Calculated properties

formula  space group  case  functional  remark  result
Cs2NiO2(O2)  C2/c  -  r²SCAN+U  -  ρ_calc 4.05 g/cm3; energy above the convex hull of competing phases 29 meV atom⁻¹
phi-AgIn2  I4/mcm  1 GPa  DFT-PBEsol  -  basal-plane ρe-ph at 300 K 9.147 uOhm cm; c-axis resistivity due to electron-phonon scattering at 300 K 10.49 uOhm cm; electron-phonon coupling strength λ 0.588; electronic mean free path ℓ at 300 K 10.40 nm
potassium dysprosium titanium oxide (KDyTi2O6)  Pmc2_1  -  hybrid DFT (HSE06)  4f levels left out  calculated energy band gap 4.18 eV
beta-Sn2P2O7  P-1  -  r²SCAN with independent particles and HSE06's gap, at long wavelengths  -  long-wavelength birefringence in the independent-particle approximation 0.048; long-wavelength refractive index (IPA) 1.80
Na2Mg(CO3)2  R-3  -  r²SCAN+rVV10  -  ΔHf -2.08 eV atom⁻¹
lutetium copper sulfide (LuCu5S4)  C2/c  -  DFT (r2SCAN)  -  calculated Eg (direct) 1.57 eV
barium uranium oxide (BaU2O7)  I4/mmm  -  r²SCAN+rVV10  -  ρ_calc 8.35 g/cm3; energy above the convex hull of competing phases 136 meV atom⁻¹; cohesive energy (E_coh) 6.69 eV atom⁻¹
Al2GaP2As  Imm2  (010) surface, 3.9 Å film  DFT-PBE  -  surface ionization energy 5.58 eV
rock-salt LuS  Fm-3m  -0.75% isotropic strain within the (001) plane  DFT (r2SCAN)  -  basal-plane ρe-ph at 300 K 27.70 uOhm cm; c-axis resistivity due to electron-phonon scattering at 300 K 30.44 uOhm cm; electron-phonon coupling strength λ 0.958; electronic mean free path ℓ at 300 K 3.362 nm
Ga6Ge2SiS3  Pna2_1  -  DFT (r2SCAN)  -  mean atomic volume 21.9 Å³ per atom
rubidium zirconium chloride (Rb3Zr2Cl9)  R-3c  -  r²SCAN+rVV10  -  ΔHf -2.26 eV atom⁻¹
silver barium gadolinium telluride (AgBaGdTe3)  Cmcm  -  DFT (r2SCAN)  -  total magnetic moment per atom 0.00 Bohr magnetons per atom
barium lanthanum oxide (BaLa2O4)  Fd-3m  -  DFT (r2SCAN)  -  ρ_calc 5.51 g/cm3; energy above the convex hull of competing phases 22 meV atom⁻¹; cohesive energy (E_coh) 6.45 eV atom⁻¹
ordered Cs0.5Rb0.5I  P4/mmm  -  DFT (LDA)  -  compression modulus 14 GPa
Sc2O2S  P6_3/mmc  -  r²SCAN+rVV10  -  ρ_calc 3.81 g/cm3; energy above the convex hull of competing phases -46 meV atom⁻¹; cohesive energy (E_coh) 6.83 eV atom⁻¹
Sr3Dy2O6  R-3c  -  hybrid DFT (HSE06)  -  ΔHf -3.08 eV atom⁻¹